Simulation summary

Q: What does r2SCAN meta-GGA give for In$_{5}$La$_{4}$Y (space group P4/mmm, #123)?
A: The bare Drude plasma energy is 2.93 eV, the minimum unscreened plasma energy over polarizations is 2.29 eV, the lowest-energy plasmon is 10.27 eV, the −ε$_{1}$/ε$_{2}$ at 633 nm is 0.22, the total solar absorptance of an opaque surface is 39 % and the T$_{lum}$ (film thickness 10 nm) is 21 %.

Q: What does r2SCAN meta-GGA give for Ag$_{2}$LaScSn$_{2}$ (space group P3m1, #156)?
A: The bare Drude plasma energy is 1.81 eV, the minimum unscreened plasma energy over polarizations is 1.19 eV, the lowest-energy plasmon is 12.29 eV, the total solar absorptance of an opaque surface is 48 %, the T$_{lum}$ (film thickness 10 nm) is 26 % and the spectral extent of optical hyperbolicity is 0.00 eV.

Q: What does r2SCAN meta-GGA give for Sr2Pd3In (space group P63/mmc)?
A: The bare Drude plasma energy is 3.93 eV, the minimum unscreened plasma energy over polarizations is 3.38 eV, the lowest-energy plasmon is 7.90 eV, the −ε$_{1}$/ε$_{2}$ at 633 nm is 0.36, the total solar absorptance of an opaque surface is 40 % and the T$_{lum}$ (film thickness 10 nm) is 35 %.

Q: What does r2SCAN meta-GGA give for Mg$_{3}$Pd$_{2}$ (space group R-3, #148)?
A: The bare Drude plasma energy is 5.53 eV, the minimum unscreened plasma energy over polarizations is 5.33 eV, the lowest-energy plasmon is 8.29 eV, the −ε$_{1}$/ε$_{2}$ at 633 nm is 1.3, the total solar absorptance of an opaque surface is 23 % and the T$_{lum}$ (film thickness 10 nm) is 38 %.